Computed values

compound & symmetry & functional & result \\
\hline
Co2Pd3ZnAl3 & I4mm & r2SCAN meta-GGA & unit cell volume 240.8 Å³; number of atoms in the cell 18; volume per atom 13.38 Å³ \\
CaZn2 & Imma & r2SCAN meta-GGA & unit cell volume 247.3 Å³; number of atoms in the cell 12 \\
CrNb₃O₆ & P1, No. 1 & r2SCAN+U & unit cell volume 110.7 Å³; number of atoms in the cell 10 \\
Ti2Mo & Cmcm & MACE-MPA-0 (machine-learned potential) & unit cell volume (12 atoms) 198.6 Å³ \\